compound	symmetry	functional	result
Ga1 O4 P1	Pnma, orthorhombic	PET-OMat-S (machine-learned potential)	volume of the conventional unit cell 264.9 Å³; number of formula units Z 4; volume per atom 11.04 Å³
thiourea (CH4N2S)	Pnma	rVV10	volume of the conventional unit cell (Z = 4) 337.5 Å³
Mg3 N1 Nb1	P-3m1, trigonal	DFT-PBEsol	volume of the conventional unit cell 168.2 Å³; number of atoms in the cell 10
Nowotny–Juza LiZnP	-	DFT-PBEsol	volume of the conventional unit cell (Z = 4) 182.7 Å³
Co3 Ru1 V4	Im-3m, cubic	DFT-PBEsol	volume of the conventional unit cell 193.4 Å³; number of formula units Z 2
As2 Mn1 Ni1 O6	R3m, rhombohedral	PET-OMat-S (machine-learned potential)	volume of the conventional unit cell (hexagonal axes, 30 atoms) 384.3 Å³; volume per atom 12.81 Å³
Ce2N2Se	P-3m1	hybrid DFT (HSE06)	volume of the conventional unit cell (Z = 1) 91.10 Å³
In3GaAsSb3	Pmm2	DFT-PBE	volume of the conventional unit cell (8 atoms) 265.2 Å³
Ag3 Fr1 S2	P-3m1, trigonal	SCAN+rVV10	volume of the conventional unit cell (6 atoms) 181.4 Å³; volume per atom 30.24 Å³
hexagonal close-packed Rh	-	AM05	volume of the conventional unit cell (2 atoms) 26.94 Å³; volume per atom 13.47 Å³
O6 Pb1 Sn1 V2	Fm-3m, cubic	PET-OMat-S (machine-learned potential)	volume of the conventional unit cell 485.2 Å³; number of atoms in the cell 40; volume per atom 12.13 Å³
Au1 Cu1 N1 Ni2	P4/mmm, tetragonal	AM05	volume of the conventional unit cell 54.89 Å³; number of atoms in the cell 5; volume per atom 10.98 Å³
Li2 Ni2 O12 S3	Cc, monoclinic	r²SCAN+U	volume of the conventional unit cell (Z = 4) 852.7 Å³
Al4 Co1 Rh2 Ru1	R-3m, rhombohedral	PET-OMat-S (machine-learned potential)	volume of the conventional unit cell (hexagonal axes, Z = 3) 313.1 Å³
B2 O4 Sr1	Pbcn, orthorhombic	r²SCAN+rVV10	volume of the conventional unit cell 337.7 Å³; number of formula units Z 4
Ni2 Pb7 Sn1	C2, monoclinic	PET-OMat-S (machine-learned potential)	volume of the conventional unit cell (20 atoms) 560.9 Å³
Sc3PbO	Pm-3m	DFT-PBEsol	volume of the conventional unit cell 86.60 Å³; number of formula units Z 1
Al1 Cu1 Te2	P4_2/m, tetragonal	DFT (r2SCAN)	volume of the conventional unit cell (Z = 2) 259.5 Å³
Al1 F4 Tl1	P2/c, monoclinic	DFT (r2SCAN)	volume of the conventional unit cell (Z = 2) 197.6 Å³; volume per atom 16.47 Å³
Ag3 Mg4 Rh2	P-3m1, trigonal	DFT-PBEsol	volume of the conventional unit cell (9 atoms) 144.2 Å³
O12 Pu1 Tl6	R-3, rhombohedral	DFT (r2SCAN)	volume of the conventional unit cell (hexagonal axes, 57 atoms) 819.1 Å³
Hf1 Se1 Te1	I2_12_12_1, orthorhombic	DFT-PBEsol	volume of the conventional unit cell (Z = 4) 410.1 Å³; volume per atom 34.18 Å³
orthorhombic Ba2In2O5	-	DFT-PBEsol	volume of the conventional unit cell (Z = 4) 604.0 Å³
Rh1 Sn1 Sr1	P4/nmm, tetragonal	DFT (r2SCAN)	volume of the conventional unit cell 155.2 Å³; number of atoms in the cell 6
Au1 Pd8 Sn2	C2/m, monoclinic	DFT-PBEsol	volume of the conventional unit cell 346.1 Å³; number of atoms in the cell 22; volume per atom 15.73 Å³
Cu4 Nb3 Si4	Immm, orthorhombic	DFT (r2SCAN)	volume of the conventional unit cell 301.6 Å³; number of atoms in the cell 22
TiSb2	P4/nmm	MS1	volume of the conventional unit cell 133.2 Å³; number of atoms in the cell 6; volume per atom 22.20 Å³
2H-AgGaO2	-	SevenNet-0 (machine-learned potential)	volume of the conventional unit cell 100.4 Å³; number of atoms in the cell 8; volume per atom 12.55 Å³
SrGe2O5	P-1	DFT (r2SCAN)	volume of the conventional unit cell (Z = 2) 192.4 Å³
Pb1 Pd5	C2/m, monoclinic	r²SCAN-L	volume of the conventional unit cell (12 atoms) 198.4 Å³
Bi2 Tb1 Te6 Tl3	C2/m, monoclinic	r²SCAN+rVV10	volume of the conventional unit cell (Z = 2) 831.8 Å³
Al2 Ga1 In2 N5	Cm, monoclinic	DFT (r2SCAN)	volume of the conventional unit cell 249.3 Å³; number of formula units Z 2; volume per atom 12.47 Å³